Computed values

formula; symmetry; system; method; result
tetragonal HfO3Sr; No. 140; under uniaxial strain of -1.5% in the [110] direction; HSE06; electron effective mass 0.59 m0
monoclinic PRh4Sn3; No. 6; -; r²SCAN; "elastic stiffness constant C11 246 GPa; elastic stiffness constant C12 131 GPa; elastic stiffness constant C13 113 GPa; elastic stiffness constant C22 136 GPa; elastic stiffness constant C23 117 GPa; elastic stiffness constant C33 177 GPa"